r2SCAN+rVV10 predicts that Ti4InSe8 (R-3m, #166) has a mean Bader basin volume (In) of 21.7 Å³, a mean Bader basin volume (Ti) of 9.8 Å³ and a mean Bader basin volume (Se) of 31.0 Å³.
r²SCAN predicts that Pt4FeNb (C2/m, #12) has a site moments (Nb) of -0.21 μB and a site moments (Fe) of 3.25 μB.
BEEF-vdW predicts that YbLiSe2 (R-3m, #166) (in the unit cell of LiYbS2) has a mean electron effective mass of 0.36 m_e.
r2SCAN+rVV10 predicts that AmMnCsSe3 (Cmcm, #63) has a volume of 31 Å³/atom.
r²SCAN predicts that CoP3 (Im-3, #204) has a net magnetic moment of 0.0 μB/atom.
WC gives Au6CuPd (I4/mmm, #139) a density of states within about 0.2 eV of the Fermi level of 0.341 states/eV per atom.
HSE predicts that IrAgCl6 (C2, #5) has a calculated least direct gap of 0.93 eV.
r²SCAN predicts that BaC2 (C2/c, #15) has an electron Frohlich coupling of 2.85, an electron polaron binding of 113 meV, an electron polaron mass of 1.1 m_e, a hole Frohlich coupling of 7.89 and a mean longitudinal polar phonon of 38 meV.
GGA-PBEsol gives CdMnCl2 (C2/m, #12) a shear modulus (Hill average) of 5.99 GPa, a Young's modulus (Hill average) of 15.55 GPa, a highest zone-centre vibration of the computed cell of 259.5 cm⁻¹, a largest spin moment on one atom of 4.308 μB, a Poisson's ratio (Hill average) of 0.298 and a longitudinal speed of sound in a polycrystal of 2.269 km/s.
r2SCAN+rVV10 gives ordered Hf0.5Zr0.5S3 (Pm, #6) a rms displacement along one axis at 298 K (Hf) of 0.078 Å, a rms displacement along one axis at 298 K (Zr) of 0.078 Å and a rms displacement along one axis at 298 K (S) of 0.095 Å.
r²SCAN gives La3Ir5Al6 (Pmmn) a formation energy of -0.9 eV/atom.
r²SCAN predicts that MgCa2Ba2 (I4/mmm, #139) (remark: metallic, and in good metals electrons carry most of the heat) has a bulk over shear modulus of 1.63, a longitudinal sound speed of 3.17 km/s, a transverse sound speed of 1.84 km/s, a mean sound speed of 2.04 km/s, a Debye temperature of 168 K and a minimum lattice thermal conductivity of 0.29 W/(m K).
r2SCAN+rVV10 with HSE06 band edges predicts that the tetragonal AgAlS2(101)/orthorhombic SrSnO3(010) interface has a valence offset (film less substrate) of 1.26 eV and a conduction offset (film less substrate) of 0.88 eV.
HSE predicts that AgY2Mg (P4/mmm, #123) (remark: doubtful: it includes the strain energy of another functional's geometry) has a formation energy of -0.2 eV/atom.
PBEsol+DMFT gives Mn3CdSe2Te2 (R3m, #160) (remark: not the ground state) a calculated band gap of 0.6 eV.
r²SCAN gives CuLaS2 (Pnma, #62) an electron mass (along b) of 0.66 m_e, an electron mass (along c) of 3.3 m_e and an electron mass (along a) of 4.0 m_e.